With r2SCAN+rVV10 with HSE06 band edges, we obtain for the cadmium self-interstitial (Cd_i) in CaAl2Si2-type BaCd2As2 (remark: further charges may be stable) a N_unpaired (q = +2) of 0.00, a N_unpaired (q = +1) of 1 and a N_unpaired (q = 0) of 0.00.
With r2SCAN+D4, we obtain for tetragonal lithium strontium gold oxide (LiSr2AuO4) in P4/mmm (remark: without LO-TO splitting) a highest Γ-point phonon frequency of 633 cm^-1.
With HSE06, as a correction to r2SCAN+rVV10, we obtain for the (010) surface of Cs3TlW2S8 in Pc (against: water) a surface HSE06 ionization potential of 6.10 eV and a surface electron affinity (EA) from the HSE06 hybrid functional of 3.21 eV.
Calculations on tetragonal sodium barium silver oxide (NaBa2AgO4) in P4/mmm with r2SCAN yield an electron DOS effective mass of 1.3 m₀, a N_C (300 K) of 3.7e+19 cm^-3, a spacing of the two lowest CBs of 3.29 eV, a hole effective mass m_h* of 1.9 m₀, a hole DOS mass m_dh of 2.4 m₀ and a 300 K effective density of valence-band states N_V of 9.1e+19 cm^-3.
Calculations on a zirconium-on-yttrium substitution (ZrY) in rhombohedral diyttrium tritelluride in R-3m with HSE06 (remark: further charges may be stable) yield a donor level (+/0) above E_v of 1.19 eV and a donor level (+/0) below E_c of 0.32 eV.
With r2SCAN, we obtain for monoclinic Y4AsS2 in C2/m a N_4d(E_F) of Y in states/(eV·Y atom) of 0.64, a N_4s(E_F) of As in states/(eV·As atom) of 0.002, a N_4p(E_F) of As in states/(eV·As atom) of 0.12 and a N_3p(E_F) of S in states/(eV·S atom) of 0.050.
With r2SCAN, we obtain for Ba3PdGa2 in C2/c a principal EFG component V_zz at the Pd site of -14.8 ×10²¹ V/m², a Pd-site field-gradient asymmetry parameter of 0.34, a magnitude of the Pd quadrupole coupling constant of 236 MHz, a Pd NQR frequency ν_NQR (highest line) of 69.4 MHz, a principal EFG component V_zz at the Ga site of -7.40 ×10²¹ V/m² and a Ga-site field-gradient asymmetry parameter of 0.27.
Calculations on monoclinic C6HF5O in Cc with r2SCAN+D3(BJ) yield an electron effective mass of 0.65 m₀.
Calculations on the CaMnO3(010) [Pnma]/ZnGa2S4(100) [I-4] interface with r2SCAN+rVV10 with HSE06 band edges yield a valence-band edge of the film above that of the substrate of 0.724 eV and a conduction-band edge of the film above that of the substrate of -0.938 eV.
Calculations on triclinic potassium cadmium neptunium oxide (K2CdNp3O12) in P-1 with r2SCAN+U yield a net μ_spin (SOC) of 0.94 μB per formula unit.
With r2SCAN, we obtain for tetragonal NaNb3Bi2 intermetallic in P4/mmm a bulk modulus K of 67 GPa.
Calculations on trigonal copper scandium indium oxide (Cu2ScInO4) in P-3m1 with r2SCAN yield a centre of the most intense infrared absorption band of 378 cm^-1, a band strength A of the most intense IR absorption of 1780 km/mol, a sum of infrared (IR) band intensities of 4734 km/mol and a max. polar LO freq. of 734 cm^-1.
With r2SCAN, we obtain for Cu3Ag2 in P4/nmm a bulk modulus K of 128 GPa.
With r2SCAN, we obtain for tetragonal HfZnGa2 intermetallic in P4/mmm a bulk modulus K of 116 GPa.
Calculations on orthorhombic NbNiPt6 intermetallic in Fmmm with r2SCAN yield an electronic DOS at the Fermi energy of 0.72 per eV per atom.
With HSE12, we obtain for tetragonal Ti2ZnSn intermetallic in I4/mmm (remark: without LO-TO splitting) a highest Γ-point phonon frequency of 269 cm^-1.
Calculations on Mg2Sb in P4/nmm with r2SCAN yield an electronic DOS at the Fermi energy of 0.37 per eV per atom.
Calculations on monoclinic ordered Sr0.5Ca0.5N2 in C2 with r2SCAN yield a mean Sr on-site force constant of 114 N/m, a mean Ca on-site force constant of 89 N/m and a mean N on-site force constant of 333 N/m.
With an estimate of Ce³⁺'s light (r2SCAN+U ΔSCF and a learned potential's force constants, scaled to measurement), we obtain for monoclinic gadolinium indium bromide (GdInBr6) in C2 a predicted energy of the 5d–4f luminescence of Ce³⁺ of 2.66 eV.
With r2SCAN with HSE06 band edges, we obtain for a germanium vacancy (VGe) in monoclinic AgAlGe2O6 in C2/c (remark: further charges may be stable) a donor level (+/0) above E_v of 0.18 eV, a donor level (+/0) below E_c of 3.06 eV, a transition level (0/2-) above E_v of 1.03 eV, a transition level (0/2-) below E_c of 2.21 eV, a triple acceptor level (2-/3-) above E_v of 2.21 eV and a triple acceptor level (2-/3-) below E_c of 1.03 eV.
Calculations on orthorhombic Mg3PdSn intermetallic in Pmma with r2SCAN yield an average Bader volume per Mg atom of 7.6 Å^3, an average Bader volume per Pd atom of 38.2 Å^3 and an average Bader volume per Sn atom of 42.0 Å^3.
With r2SCAN + spin-orbit coupling, we obtain for tetragonal lanthanum molybdenum nitride (La3MoN5) in I4/mcm (remark: The undoped crystal's own electrons and holes change the coefficient by 10 μV/K or more up to 10¹⁹ per cm³ at 900 K, and the second set's often at heavier doping and lower temperature too. Those values hang on the gap, and on giving electrons and holes the same relaxation time. r2SCAN usually makes a gap too narrow. HSE06 gives these bands a gap of 1.48 eV) an undoped electrical conductivity over relaxation time at 600 K of 0.0012 ×10¹⁸ per Ω m s and an undoped electrical conductivity over relaxation time at 900 K of 0.051 ×10¹⁸ per Ω m s.
With HSE06+BSE, we obtain for rhombohedral calcium niobium oxide (Ca3Nb2O8) in R-3m a lowest direct exciton binding energy of 0.796 eV, a lowest optically allowed excitonic transition energy of 5.093 eV and a BSE refractive index at 589 nm of 1.990.
Calculations on monoclinic Ta6Nb3Ru intermetallic in P2_1/m with r2SCAN yield an average volume per atom of 17.5 A^3/atom.